First-principles data

[r2SCAN+rVV10] C18H8Ag3N3O3 in C2/c: mean Bader charge (Ag) = 0.57 e, mean Bader charge (C) = 0.05 e, mean Bader charge (O) = -0.57 e, mean Bader charge (N) = -0.58 e
[r²SCAN] YPt4Ga6 in P-6m2: mean Bader charge (Y) = 1.84 e, mean Bader charge (Pt) = -1.35 e, mean Bader charge (Ga) = 0.60 e
[r²SCAN] Ti5S4 in I4/m: mean Bader charge (Ti) = 1.16 e, mean Bader charge (S) = -1.45 e
[r²SCAN] Sr3Au4Al2 in C2/m: mean Bader charge (Sr) = 1.40 e, mean Bader charge (Au) = -1.74 e, mean Bader charge (Al) = 1.37 e
[r²SCAN] LaMg2In in P4/mmm: mean Bader charge (La) = 0.97 e, mean Bader charge (Mg) = 0.45 e, mean Bader charge (In) = -1.86 e
[r²SCAN] Ti6CN in C2/m: mean Bader charge (Ti) = 0.76 e, mean Bader charge (C) = -2.49 e, mean Bader charge (N) = -2.09 e
[r²SCAN] Ra2AcTaO6 in C2/m: mean Bader charge (Ra) = 1.61 e, mean Bader charge (Ac) = 2.22 e, mean Bader charge (Ta) = 3.01 e, mean Bader charge (O) = -1.41 e
[r²SCAN] BaSrAu2Ga2 in P-3m1: mean Bader charge (Ba) = 1.27 e, mean Bader charge (Sr) = 1.42 e, mean Bader charge (Au) = -1.26 e, mean Bader charge (Ga) = -0.08 e
[r2SCAN+rVV10] C6H10N2Na2O10S2Zn in P21/c: mean Bader charge (Na) = 0.90 e, mean Bader charge (Zn) = 1.37 e, mean Bader charge (C) = 0.65 e, mean Bader charge (O) = -1.37 e, mean Bader charge (N) = -1.16 e, mean Bader charge (H) = 0.23 e
[r²SCAN] La6RhGe2S14 in P1: mean Bader charge (La) = 1.94 e, mean Bader charge (Rh) = 0.46 e, mean Bader charge (Ge) = 1.44 e, mean Bader charge (S) = -1.07 e
[r²SCAN] Ba3Nb5O15 in P4/mbm: mean Bader charge (Ba) = 1.63 e, mean Bader charge (Nb) = 2.83 e, mean Bader charge (O) = -1.27 e
[r²SCAN] ScHfZrAl in Pmmm: mean Bader charge (Sc) = 1.17 e, mean Bader charge (Hf) = -0.06 e, mean Bader charge (Zr) = 0.25 e, mean Bader charge (Al) = -1.37 e
[r²SCAN] Y2Co3Si5 in Ibam: mean Bader charge (Y) = 1.69 e, mean Bader charge (Co) = -0.79 e, mean Bader charge (Si) = -0.20 e
[r²SCAN] Ag3Zn2 in Immm: mean Bader charge (Ag) = -0.20 e, mean Bader charge (Zn) = 0.30 e
[r2SCAN+rVV10] CaLaY2Sb4 in P2/m: mean Bader charge (Ca) = 1.42 e, mean Bader charge (La) = 1.59 e, mean Bader charge (Y) = 1.73 e, mean Bader charge (Sb) = -1.62 e
[r²SCAN] SrMg5In6 in Cmmm: mean Bader charge (Sr) = 1.21 e, mean Bader charge (Mg) = 1.32 e, mean Bader charge (In) = -1.30 e
[r2SCAN+U] AlTaVO6 in P42nm: mean Bader charge (Al) = 2.60 e, mean Bader charge (Ta) = 3.06 e, mean Bader charge (V) = 2.26 e, mean Bader charge (O) = -1.32 e
[r2SCAN+rVV10] BaAg2SiSe2S2 in C2: mean Bader charge (Ag) = 0.34 e, mean Bader charge (Ba) = 1.51 e, mean Bader charge (Si) = 2.48 e, mean Bader charge (Se) = -1.07 e, mean Bader charge (S) = -1.26 e
[r2SCAN+rVV10] SrLa2GeN in P4/mmm: mean Bader charge (Sr) = 1.29 e, mean Bader charge (La) = 1.35 e, mean Bader charge (Ge) = -2.12 e, mean Bader charge (N) = -1.87 e
[r²SCAN] ScAm2TaO6 in P21/c: mean Bader charge (Sc) = 2.05 e, mean Bader charge (Am) = 1.66 e, mean Bader charge (Ta) = 2.87 e, mean Bader charge (O) = -1.37 e
[r²SCAN] Hf4CuZn3 in P4/mmm: mean Bader charge (Hf) = 1.13 e, mean Bader charge (Cu) = -1.25 e, mean Bader charge (Zn) = -1.09 e
[r²SCAN] TaIrZn2 in Pmmn: mean Bader charge (Ta) = 1.44 e, mean Bader charge (Ir) = -1.70 e, mean Bader charge (Zn) = 0.13 e
[r2SCAN+rVV10] K2Cu2USe4 in C2/m: mean Bader charge (K) = 0.80 e, mean Bader charge (Cu) = 0.35 e, mean Bader charge (U) = 1.92 e, mean Bader charge (Se) = -1.06 e
[r2SCAN+rVV10] Y2PbAt2 in R-3m: mean Bader charge (Y) = 1.73 e, mean Bader charge (Pb) = -2.05 e, mean Bader charge (At) = -0.71 e
[r²SCAN] Ti4GePN2 in P-6m2: mean Bader charge (Ti) = 1.56 e, mean Bader charge (Ge) = -1.10 e, mean Bader charge (P) = -1.36 e, mean Bader charge (N) = -1.89 e
[r²SCAN] La8RuSn2 in C2/m: mean Bader charge (La) = 0.74 e, mean Bader charge (Ru) = -2.16 e, mean Bader charge (Sn) = -1.89 e
[r²SCAN] CaNi3PdB in P6/mmm: mean Bader charge (Ca) = 1.37 e, mean Bader charge (Ni) = -0.17 e, mean Bader charge (Pd) = -0.58 e, mean Bader charge (B) = -0.27 e
[r²SCAN] AlB2-type ThAl2: mean Bader charge (Th) = 1.39 e, mean Bader charge (Al) = -0.70 e
[r2SCAN+U] Cs2PdPu3O12 in R-3: mean Bader charge (Cs) = 0.92 e, mean Bader charge (Pd) = 1.60 e, mean Bader charge (Pu) = 2.70 e, mean Bader charge (O) = -0.96 e
[r²SCAN] CaMg14Ga in Amm2: mean Bader charge (Ca) = 1.17 e, mean Bader charge (Mg) = 0.13 e, mean Bader charge (Ga) = -2.40 e
[r²SCAN] CaNi2Si in Pmmn: mean Bader charge (Ca) = 1.40 e, mean Bader charge (Ni) = -0.66 e, mean Bader charge (Si) = -0.08 e
[r2SCAN+rVV10] VP5O15 in P21/m: mean Bader charge (V) = 2.33 e, mean Bader charge (P) = 3.87 e, mean Bader charge (O) = -1.45 e